Computed values

rhombohedral CaLaPt10Sb2 (R-3) was studied in r²SCAN, where its Bader partial charge averaged over Ca sites equals 1.48 e, its Bader partial charge averaged over La sites equals 1.72 e, its Bader partial charge averaged over Pt sites equals -0.49 e and its Bader partial charge averaged over Sb sites equals 0.85 e.